YNiSi<sub>2</sub> [Cmcm]; r²SCAN; calculated E<sub>gap</sub>: 0.00 eV
RhCu<sub>6</sub>Pt [P-6m2]; PBEsol+SOC; near-Fermi-level density of states (DOS, window half-width ≈ 0.2 eV): 0.610 states/eV per atom
W<sub>2</sub>O<sub>3</sub>(PO<sub>4</sub>)<sub>2</sub> [Pnma], F incorporated on the O sublattice, Wyckoff 4c, x = 0.49, y = 0.25, z = 0.11; r2SCAN with HSE06 band edges (remark: further charges may be stable); 300 K emission peak width (FWHM) for capture of a VBM hole by the 0 charge state: 0.66 eV
Sr<sub>3</sub>ScP<sub>3</sub> [Pnma]; r2SCAN+rVV10; single-crystal elastic constant C11: 66.5 GPa; single-crystal elastic constant C12: 34.7 GPa; single-crystal elastic constant C13: 27.2 GPa; single-crystal elastic constant C22: 92.8 GPa; single-crystal elastic constant C23: 35.1 GPa; single-crystal elastic constant C33: 73.5 GPa
RhPt3 [P4/mmm]; r2SCAN+SOC; magnetocrystalline anisotropy constant: 5.30 MJ/m³; magnetocrystalline anisotropy (MCA): 2.0 meV per magnetic atom; magnetic anisotropy field H<sub>K</sub>: 32 T; magnetic hardness parameter κ: 6.13; upper limit of the energy product: 35 kJ/m³; total spin magnetisation (μ₀M_spin): 0.42 T
CuAl<sub>3</sub>P<sub>2</sub>Se<sub>2</sub> [P-4m2]; r²SCAN (remark: signs depend on the cell's orientation); piezoelectric strain constant d15: 0.3 pC/N; piezoelectric strain constant d31: 0.4 pC/N
V<sub>2</sub>Mn<sub>2</sub>Fe<sub>2</sub>GeSi<sub>4</sub> [Ibam], double counting: fixed, kelvin: 600; PBEsol+DMFT at 600 K with a fixed double counting; magnetic-ion share of the DMFT DOS at the gap edge where that share is smaller (0 if gapless or if a wide band sets the gap): 0.00 %
Sc5In [Cmmm], (010) surface; r²SCAN; r2SCAN E<sub>ads</sub>(NH<sub>3</sub>, molecular): -1.02 eV
MgBeTe<sub>2</sub> [I-42d]; r2SCAN+rVV10; ΔE<sub>f</sub>: -0.71 eV atom⁻¹
Cu<sub>2</sub>HfTe<sub>3</sub> [P2<sub>1</sub>/m]; r2SCAN+rVV10; ⟨q<sub>Bader</sub>⟩(Cu): 0.03 e; ⟨q<sub>Bader</sub>⟩(Hf): 1.74 e; ⟨q<sub>Bader</sub>⟩(Te): -0.60 e
Cs2AgIrCl6 [P-3m1]; GGA-PBEsol; lowest zone-centre optic mode frequency (negative when imaginary): 41.86 cm^-1
Fe5Pt [Cmmm]; TM; magnetic moment per atom: 2.30 Bohr magnetons per atom
C<sub>18</sub>H<sub>18</sub>Cl<sub>2</sub>N<sub>2</sub> [P2<sub>1</sub>/c]; r2SCAN+SOC; E<sub>g</sub> (r2SCAN+SOC): 2.58 eV
Lu2B3C [Imm2]; GGA-PBEsol; lowest zone-centre optic mode frequency (negative when imaginary): 146.7 cm^-1
CuZnP [C2]; r²SCAN; imaginary part of the interband dielectric function at 0.5 eV: 0.01; imaginary part of the interband dielectric function at 0.75 eV: 0.02; imaginary part of the interband dielectric function at 1 eV: 0.44; imaginary part of the interband dielectric function at 1.25 eV: 1.4; imaginary part of the interband dielectric function at 1.5 eV: 4.5; imaginary part of the interband dielectric function at 2 eV: 12
Na3PmCl6 [R3]; r2SCAN+rVV10 (remark: 4f levels left out); energy above the convex hull: 39 meV per atom; theoretical density: 2.71 g cm⁻³
Ca2RhCu3 [R-3m]; r²SCAN; partial DOS of Ca 3d states at E<sub>F</sub> per eV and Ca atom: 0.21; partial DOS of Rh 4d states at E<sub>F</sub> per eV and Rh atom: 0.29; partial DOS of Cu 3d states at E<sub>F</sub> per eV and Cu atom: 0.068
Ga<sub>6</sub>Te<sub>2</sub>Se<sub>3</sub>S [Cm], 2D form, 1L; revTPSS (remark: doubtful); surface ionisation energy: 5.56 eV
PdZn<sub>8</sub> [I4/mmm]; r²SCAN; electronic DOS at the Fermi energy: 0.19 per eV per atom
Cr<sub>3</sub>Al [Fm-3m]; r²SCAN; electron DOS effective mass: 1.6 mₑ; effective density of states in the conduction band at 300 K: 5e+19 per cm³; E(next same-spin CB) − E(lowest CB): 0.08 eV; ΔE from CBM to opposite-spin CBM: 0.19 eV; effective mass of a hole (m*<sub>h</sub>): 0.39 mₑ; hole density-of-states effective mass: 0.89 mₑ
Mg<sub>3</sub>IrZn<sub>8</sub> [R3m]; r²SCAN; electronic DOS at the Fermi energy: 0.22 per eV per atom
ZrCo4Si2 [P42/mnm]; r²SCAN; mean atoms-in-molecules (AIM) basin volume for Zr: 13.3 Å3; mean atoms-in-molecules (AIM) basin volume for Co: 11.8 Å3; mean atoms-in-molecules (AIM) basin volume for Si: 14.0 Å3
NaGaSbH [P3m1]; r2SCAN shifted to the HSE06 gap; static refractive index n(0): 2.91; electronic dielectric constant: 8.49; refractive index at a wavelength of 589 nm: 3.51; static electronic birefringence: 0.664; double refraction for 589 nm light: 1.171; threshold energy for direct absorption of 1 per micrometer: 1.82 eV
MgPd<sub>5</sub>Sb [P4/mmm]; r²SCAN; partial DOS of Pd 4d states at E<sub>F</sub> per eV and Pd atom: 0.15; partial DOS of Sb 5s states at E<sub>F</sub> per eV and Sb atom: 0.052; partial DOS of Sb 5p states at E<sub>F</sub> per eV and Sb atom: 0.35
Mn<sub>2</sub>Fe<sub>3</sub>Ga<sub>3</sub> [Pmmm]; GGA-PBEsol; majority-spin plasma energy: 2.1 eV; density of states at the Fermi energy in the majority spin channel: 0.18 per eV per atom; λ<sub>ep</sub> for majority-spin carriers: 0.15; electron–phonon transport coupling constant λ<sub>tr</sub> for majority-spin carriers: 0.15; ħω_p (minority spin): 1.6 eV; minority-spin DOS at E<sub>F</sub>: 0.46 per eV per atom
eveite Mn<sub>2</sub>(AsO<sub>4</sub>)(OH); r2SCAN+U; rms vibrational amplitude of Mn in the a direction at 298 K: 0.104 Å; square root of the b-axis mean-square displacement of Mn at 298 K: 0.091 Å; rms thermal displacement of Mn atoms parallel to c at 298 K: 0.089 Å; rms vibrational amplitude of H in the a direction at 298 K: 0.136 Å; square root of the b-axis mean-square displacement of H at 298 K: 0.167 Å; rms thermal displacement of H atoms parallel to c at 298 K: 0.211 Å
Ir5B2P [I4/mcm]; r²SCAN; ΔE<sub>f</sub>: -0.01 eV atom⁻¹
TaVRuAl [F-43m]; r²SCAN; Ta 5d electron count per atom (filled states): 3.9; tantalum 5d band centre (filled states only, Fermi level at zero): -2.98 eV; V 3d electron count per atom (filled states): 3.9; vanadium 3d band centre (filled states only, Fermi level at zero): -2.04 eV; Ru 4d electron count per atom (filled states): 7.4; ruthenium 4d band centre (filled states only, Fermi level at zero): -3.07 eV
CsRe(PO<sub>4</sub>)<sub>2</sub> [P-3]; HSE; calculated smallest valence-to-conduction band separation at the same k-point: 1.73 eV
HfGeS<sub>2</sub> [R-3m]; r²SCAN; near-Fermi-level density of states (DOS, window half-width ≈ 0.2 eV): 0.433 states/eV per atom; average electron speed at the Fermi level: 6.602 10⁵ m/s; directionally averaged bare plasma frequency: 4.954 eV; Drude ħω_p (ab-plane component): 5.487 eV; intraband plasma energy for polarisation parallel to the c axis: 3.664 eV; ρ × λ (directional average): 14.07 10⁻¹⁶ Ω m²
C<sub>4</sub>H<sub>12</sub>Cl<sub>4</sub>FeN [Pma2]; r2SCAN+rVV10; separation of the two highest valence bands in the VBM spin channel: 0.03 eV
Sc<sub>2</sub>TeS<sub>2</sub> [Immm], temperature: 300, bands: hse06, carriers: electrons, doping: 19; r2SCAN's bands fitted to HSE06's (with spin-orbit coupling); HSE06+SOC band gap of the bands used: 1.28 eV